First-principles data

Q: What does r2SCAN shifted to the HSE06 gap give for monoclinic KNpTiO5 (C2/c)?
A: The long-wavelength limit of the optical refractive index n_∞ is 1.95, the electronic dielectric constant is 3.82, the index of refraction n for 589 nm light is 2.02, the birefringence Δn at long wavelengths is 0.137, the birefringence at a wavelength of 589 nm is 0.182 and the direct absorption onset at α = 1 μm⁻¹ is 2.98 eV.

Q: What does CAM-B3LYP give for neutral Sb on the In site in orthorhombic In2Ga4AlSb7 (Imm2) (28-site supercell)?
A: The computed widest gap in the density of states around E_F is 2.002 eV and the computed energy of the lowest unoccupied state relative to the highest occupied state is 2.002 eV.